Crystal  Space group  Theory  Result
MgCdZn2S4  P3m1  PBE  volume of the unit cell (8 atoms) 178.5 Å³
gallium(III) antimonide (GaSb)  -  PET-MAD-S 1.6+D3(BJ) (machine-learned potential)  volume of the conventional unit cell (8 atoms) 227.3 Å³
intermetallic Sr₂PdCu  P6₃/mmc, No. 194  r2SCAN+rVV10  cell volume 253.4 Å³; number of atoms in the cell 8; volume per atom 31.68 Å³
strontium gallium aluminum arsenide SrGaAl₂As  P3m1, No. 156  MACE-MPA-0 (machine-learned potential)  unit cell volume 119.4 Å³; number of formula units Z 1; volume per atom 23.88 Å³
SrO  P63mc  PBEsol  cell volume 169.5 Å³; number of formula units Z 4; volume per atom 21.19 Å³
Sb1 Te2  C2/m, No. 12  r2SCAN+rVV10  unit cell volume 822.7 Å³; number of atoms in the cell 24
dimagnesium silicate (Mg₂SiO₄)  P3̄m1, No. 164  rigid-ion Morse (force field)  cell volume V (14 atoms) 150.8 Å³
titanium tantalum carbide TiTaC₂  P4/mmm, No. 123  r2SCAN  volume of the unit cell 42.60 Å³; number of formula units Z 1
lithium thorium iodide LiTh₂I₃  I4/mmm, No. 139  r2SCAN+rVV10  unit-cell volume (12 atoms) 391.6 Å³
Al3 As2 In3 P4  Cm, No. 8  PET-MAD-S 1.6+D3(BJ) (machine-learned potential)  unit cell volume (Z = 2) 563.2 Å³; volume per atom 23.47 Å³
Co1 P1 Sb1  Pbca, No. 61  r2SCAN  unit cell volume 388.1 Å³; number of atoms in the cell 24
intermetallic BaY₄Ca  P4/mmm, No. 123  SevenNet-0 (machine-learned potential)  unit-cell volume 227.4 Å³; number of formula units Z 1; volume per atom 37.90 Å³
vanadium tantalum oxide VTaO₅  C2/c, No. 15  HSE06  unit-cell volume (28 atoms) 413.4 Å³
L12-ordered Mn₃Ir  -  PET-OMATPES (a learned potential that was trained on r2SCAN), at its own relaxed structure and not DFT's  unit cell volume 55.60 Å³; number of atoms in the cell 4; volume per atom 13.90 Å³
BaSrZnWO6  I-4  HSE06  unit cell volume (20 atoms) 259.6 Å³
intermetallic FeCu₂Al₄  R3̄m, No. 166  PBEsol  unit cell volume (hexagonal axes) 284.4 Å³; number of formula units Z 3; volume per atom 13.54 Å³
intermetallic Li₁₂Mg₁₆Eu  I4̄3m, No. 217  PBE+U  unit cell volume 1273 Å³; number of atoms in the cell 58; volume per atom 21.95 Å³
intermetallic Hf₅Zn  P4/mmm, No. 123  PBEsol  unit-cell volume 121.7 Å³; number of atoms in the cell 6; volume per atom 20.28 Å³
praseodymium bromide PrBr₂  R3m, No. 160  r2SCAN+rVV10  unit-cell volume (hexagonal axes) 291.1 Å³; number of formula units Z 3; volume per atom 32.34 Å³
strontium magnesium palladium antimonide SrMgPd₄Sb₂  R3̄m, No. 166  r2SCAN  unit cell volume (hexagonal axes) 487.4 Å³; number of formula units Z 3
Br2 Ce2 Se1  R3̄m, No. 166  r2SCAN+rVV10  unit cell volume (hexagonal axes) 461.7 Å³; number of formula units Z 3; volume per atom 30.78 Å³
Al1 B7 N8  Cm, No. 8  PET-OMAD-S+D3(BJ) (machine-learned potential)  volume of the conventional unit cell (Z = 2) 296.6 Å³
V₂CH  P3m1, No. 156  r2SCAN  conventional cell volume (4 atoms) 34.76 Å³; volume per atom 8.690 Å³
Pd2NiTe6  P-31m  BEEF-vdW  volume of the conventional unit cell 229.4 Å³; number of formula units Z 1; volume per atom 25.48 Å³
manganese iron germanide MnFe₂Ge₃  Cmmm, No. 65  r2SCAN  unit cell volume 177.6 Å³; number of formula units Z 2; volume per atom 14.80 Å³
intermetallic IrCu₂  P3̄m1, No. 164  PET-MAD-S 1.6 (machine-learned potential)  unit cell volume (Z = 1) 38.02 Å³
calcium titanium niobium oxide Ca₂TiNbO₆  P4/mmm, No. 123  SCAN  cell volume V (10 atoms) 121.2 Å³
ordered MgHf₀.₅Ti₀.₅O₃  R3, No. 146  r2SCAN-L  volume of the conventional unit cell (hexagonal axes, 30 atoms) 321.4 Å³
In1 S1 Se1 Y1  R3m, No. 160  PET-OMat-S (machine-learned potential)  unit-cell volume (hexagonal axes, Z = 3) 335.4 Å³
CsSr2Nb3O10  P4/mmm  r2SCAN  unit-cell volume 239.7 Å³; number of atoms in the cell 16; volume per atom 14.98 Å³
NbW5  C2/m  PBEsol  unit-cell volume (12 atoms) 191.2 Å³; volume per atom 15.93 Å³
copper magnesium tin telluride Cu₂MgSnTe₄  I4̄2m, No. 121  r2SCAN+rVV10  unit cell volume 473.0 Å³; number of formula units Z 2